Simulation summary

Crystal, Space group, Functional, Ag-site bond length averaged over the 13 nearest neighbours [Å]
Ag₂GaAl₂, P2/m, r²SCAN, 3.035